compound & symmetry & system & theory & remark & result \\
\hline
BaAgAsO4 & P-42c & - & PBEsol+D3 & - & theoretical smallest direct gap 2.045 eV \\
SrScO(BO3) & Pnma & - & DFT (r2SCAN) & - & gap slope with pressure 28.6 meV/GPa; theoretical gap slope with log volume -3.37 eV; theoretical least direct gap slope with log volume -3.37 eV; hydrostatic bulk modulus 118 GPa \\
CrV2S4 & C2/m & - & DFT (r2SCAN) & - & largest spin moment within a sphere 2.66 μB \\
PdAu6In2 & C2/m & - & DFT (r2SCAN) & - & mean interband ε2 from 800 to 2500 nm 31 \\
RaPaO2N & P4/mmm & - & DFT (r2SCAN) & - & electron mass (in the ab plane) 5.4 m_e; electron mass (along c) 7.2 m_e \\
LaMgPtAl & Cmc21 & - & DFT (r2SCAN) & - & field gradient Vzz (La) 11.7 ×10²¹ V/m²; quadrupole coupling size (La) 58.5 MHz; highest NQR line (La) 12.5 MHz; field gradient Vzz (Mg) 1.18 ×10²¹ V/m²; field gradient's asymmetry (Mg) 0.23 \\
MnNb4O12 & P1 & - & r²SCAN+U & without LO-TO splitting & highest zone-center phonon 954 cm⁻¹ \\
Ca5Zn3 & Fmmm & Ga substituting for Zn (site 2 of 3), on 1 of 12 sublattice sites & DFT (r2SCAN) & - & substitution energy -0.52 eV \\
LaPd3Ge & Cmcm & - & DFT (r2SCAN) & - & mean Bader basin volume (La) 21.2 Å³; mean Bader basin volume (Pd) 19.7 Å³; mean Bader basin volume (Ge) 16.0 Å³ \\
Y4SnN3 & P63/mmc & - & DFT (r2SCAN) & - & states at the Fermi level per eV per atom of its element (Y 4d) 0.24; states at the Fermi level per eV per atom of its element (Sn 5s) 0.017; states at the Fermi level per eV per atom of its element (Sn 5p) 0.21; states at the Fermi level per eV per atom of its element (N 2p) 0.019 \\
CaSc4Pt5 & P4/mmm & - & DFT (r2SCAN) & - & field gradient Vzz (Ca) -2.25 ×10²¹ V/m²; field gradient's asymmetry (Ca) 0.00; quadrupole coupling size (Ca) 2.22 MHz; highest NQR line (Ca) 0.475 MHz \\
Rh2MnPb & Fm-3m & - & DFT (r2SCAN) & - & site moments (Rh) 0.49 μB; site moments (Mn) 4.08 μB \\
CaRh2Se4 & Pnma & - & DFT (r2SCAN) & - & magnetic moment 0.00 μB per atom \\
CaPtGe & Pnma & - & DFT (r2SCAN) & - & elastic constant (C44) 57.6 GPa; elastic constant (C55) 30.9 GPa; elastic constant (C66) 30.9 GPa \\
CsFeGaF6 & C2 & - & r²SCAN+U & - & hole mass (along a) 32 m_e \\
GdMoC2 & Pnma & - & DFT (r2SCAN) & - & bulk modulus 198 GPa \\
silver zinc phosphate & I-4 & (001) biaxial strain, ε = +0.8% & PBEsol+U & - & lowest optical phonon at the zone centre (negative if imaginary) 69.19 cm⁻¹; mean electronic relative permittivity 3.156; long-wavelength refractive index (mean over directions) 1.777; birefringence (extraordinary less ordinary index) -0.018 \\
beta-silicon nitride & P63/m & vacancy-Hf pair (V_Si–Hf_Si) & hybrid DFT (HSE06) & Hf_Si–v_Si(-4) may not be converged; Hf_Si–v_Si can rearrange into a lower defect; v_Si can rearrange into a lower defect & binding energy (positive if they attract) (Fermi level at mid-gap) 1.68 eV \\
KH2PO3S & Cm & +3% biaxial strain in the (001) plane, other dimensions held & HSE06@PBE & - & theoretical smallest direct gap 5.804 eV \\
LaGa3SnS7 & P21/c & - & DFT (r2SCAN) & - & hole mass (along a) 3.8 m_e; hole mass (along b) 5.6 m_e; hole mass (normal to the ab plane) 7.5 m_e \\
CoAl2 & P4/mmm & - & DFT (r2SCAN) & - & states at the Fermi level per eV per atom of its element (Co 3d) 0.74; states at the Fermi level per eV per atom of its element (Al 3p) 0.25 \\
Ac2RhBr & R-3m & - & r²SCAN+rVV10 & - & states at Fermi level with spin-orbit coupling 0.19 per eV per atom \\
YRuB & P-6m2 & - & DFT (r2SCAN) & - & theoretical band gap 0.00 eV \\
Cr3NiSb4 & P-3m1 & - & DFT (r2SCAN) & - & absorption of a small sphere in water (400 to 700 nm) 14 μm²/μm³; absorption of a small sphere in water (700 to 1350 nm) 5.8 μm²/μm³ \\